Simulation summary

Formula & Space group & Theory & Result & observed \\
\hline
PtSnSe$_4$ & C2/m & r2SCAN+rVV10 & shear modulus of elasticity 26.1 GPa; modulus of elasticity in tension 65.0 GPa; Poisson's ratio ν 0.25; mass density 7.33 g cm⁻³; bulk modulus under hydrostatic loading 34.2 GPa; universal anisotropy factor A$_U$ 3.0 & - \\
La$_6$FeGe$_2$S$_{14}$ & P3 & r²SCAN & shear modulus of elasticity 26.5 GPa; modulus of elasticity in tension 69.8 GPa; Poisson's ratio ν 0.32; mass density 4.53 g cm⁻³; bulk modulus under hydrostatic loading 63.6 GPa; universal anisotropy factor A$_U$ 0.44 & La6FeGe2S14 (hexagonal, P63): density 4.59 g/cm³ (from X-ray cell) \\
Li$_2$Ca$_4$Si$_4$O$_{13}$ & P$\bar{1}$ & r²SCAN & shear modulus of elasticity 32 GPa; modulus of elasticity in tension 81 GPa & - \\
KAlF4 & P21/m & r²SCAN & shear modulus of elasticity 25.8 GPa; modulus of elasticity in tension 65.2 GPa; Poisson's ratio ν 0.26; mass density 2.89 g cm⁻³; bulk modulus under hydrostatic loading 45.6 GPa; universal anisotropy factor A$_U$ 5.3 & - \\
KAsClF$_3$ & P$\bar{1}$ & r²SCAN & shear modulus of elasticity 8.6 GPa; modulus of elasticity in tension 22.2 GPa; Poisson's ratio ν 0.30; mass density 3.00 g cm⁻³; bulk modulus under hydrostatic loading 17.2 GPa; universal anisotropy factor A$_U$ 0.76 & - \\
C$_6$H$_{18}$Cl$_2$N$_2$O$_2$ & P$\bar{1}$ & r2SCAN+rVV10 & shear modulus of elasticity 6.8 GPa; modulus of elasticity in tension 18.1 GPa; Poisson's ratio ν 0.33; mass density 1.43 g cm⁻³; bulk modulus under hydrostatic loading 16.7 GPa; universal anisotropy factor A$_U$ 1.9 & - \\
Ca$_3$Fe$_2$O$_6$ & I4/mmm & r2SCAN+U & shear modulus of elasticity 55.5 GPa; modulus of elasticity in tension 146 GPa; Poisson's ratio ν 0.32; mass density 3.97 g cm⁻³; bulk modulus under hydrostatic loading 133 GPa; universal anisotropy factor A$_U$ 1.8 & - \\
C$_9$H$_{10}$AgNO$_2$ & P2$_1$ & r2SCAN+rVV10 & shear modulus of elasticity 8.2 GPa; modulus of elasticity in tension 21.5 GPa; Poisson's ratio ν 0.31; mass density 2.14 g cm⁻³; bulk modulus under hydrostatic loading 15.3 GPa; universal anisotropy factor A$_U$ 4.8 & - \\
HfNiSi & Pnma & r²SCAN & shear modulus of elasticity 115 GPa; modulus of elasticity in tension 286 GPa & - \\
K2Al4SnTe8 & C2 & r²SCAN & shear modulus of elasticity 13 GPa; modulus of elasticity in tension 31 GPa & - \\
LaTi$_2$Rh$_2$ & I4/mmm & r²SCAN & shear modulus of elasticity 26.4 GPa; modulus of elasticity in tension 73.8 GPa; Poisson's ratio ν 0.39; mass density 7.34 g cm⁻³; bulk modulus under hydrostatic loading 116 GPa; universal anisotropy factor A$_U$ 0.18 & - \\
Ca$_3$Cu$_2$Ge$_3$ & Cmcm & r²SCAN & shear modulus of elasticity 44.2 GPa; modulus of elasticity in tension 108 GPa; Poisson's ratio ν 0.22; mass density 4.74 g cm⁻³; bulk modulus under hydrostatic loading 64.2 GPa; universal anisotropy factor A$_U$ 0.08 & - \\